Computed values

Compound; Symmetry; Method; Remark; Result
Nb3V3Ir2; R32; r²SCAN+SOC; -; volume of the unit cell (hexagonal axes, Z = 3) 367.5 Å³
Pd4GeV; P-6m2; MACE-MPA-0 (machine-learned potential); -; "unit cell volume 90.89 Å³; number of formula units Z 1"
chalcopyrite ZnSiP2; I-42d; HSEsol; -; "volume of the unit cell (Z = 4) 298.3 Å³; volume per atom 18.64 Å³"
CaFeLaO4; Aem2, orthorhombic; r²SCAN+U; -; unit-cell volume (28 atoms) 367.9 Å³
BiLiRhSc; F-43m, cubic; PBEsol; -; "conventional cell volume 273.6 Å³; number of atoms in the cell 16; volume per atom 17.10 Å³"
NiSn; P213; r²SCAN+SOC; -; conventional cell volume (Z = 4) 128.4 Å³
Co4Ir2NiRh; P4/mmm, tetragonal; r2SCAN; doubtful; unit cell volume (Z = 1) 99.07 Å³
B2 RuSi; -; r2SCAN; -; "volume of the conventional unit cell 24.78 Å³; number of formula units Z 1; volume per atom 12.39 Å³"
CsPaRb2S4; C2/m, monoclinic; r²SCAN+rVV10; -; "volume of the unit cell (16 atoms) 501.0 Å³; volume per atom 31.31 Å³"
GeNbSiTi; Cmm2, orthorhombic; PBEsol; -; volume of the unit cell (Z = 2) 123.8 Å³
In2O6SnZn; P-6m2, hexagonal; MACE-MPA-0 (machine-learned potential); -; "unit cell volume (Z = 1) 131.9 Å³; volume per atom 13.19 Å³"
Sc4AlGaN6; C2/m; PBE; -; "cell volume V 259.4 Å³; number of formula units Z 2"
Ti3C2Si; P63/mmc; HSE06; -; "cell volume V (Z = 2) 141.8 Å³; volume per atom 11.81 Å³"
B4IrNb4; Immm, orthorhombic; r2SCAN; -; "cell volume V 211.3 Å³; number of atoms in the cell 18"
GaGePb; R-3m, rhombohedral; MACE-MPA-0 (machine-learned potential); -; "volume of the unit cell (hexagonal axes) 522.5 Å³; number of atoms in the cell 18; volume per atom 29.03 Å³"
As4In2Sr3; C2/m, monoclinic; PET-OMat-S (machine-learned potential); -; "unit cell volume 561.1 Å³; number of formula units Z 2; volume per atom 31.17 Å³"
BaVBr6; R-3; PBEsol; -; "unit cell volume (hexagonal axes) 667.5 Å³; number of formula units Z 3; volume per atom 27.81 Å³"
Zr2BN; Cmcm; HSE06; -; "unit cell volume 203.2 Å³; number of formula units Z 4"
Sc2W; I4/mcm, tetragonal; r2SCAN; -; "conventional cell volume 258.2 Å³; number of formula units Z 4"
Ba4BrHN2; R-3m, rhombohedral; r2SCAN; -; "unit cell volume (hexagonal axes) 639.6 Å³; number of formula units Z 3"
V2WMoS8; Pmm2; LDA; -; "unit cell volume 196.3 Å³; number of formula units Z 1"
CrCuO4Sr2; P4/mmm, tetragonal; PET-OMat-S (machine-learned potential); not the ground state; unit cell volume (8 atoms) 112.0 Å³
ordered Hf0.5Zr0.5TiVRu; P-4m2, tetragonal; PBEsol; not the ground state; volume of the conventional unit cell (8 atoms) 126.5 Å³
Mg3RuSc4; P4/mmm, tetragonal; BEEF-vdW; -; "unit-cell volume 174.9 Å³; number of formula units Z 1"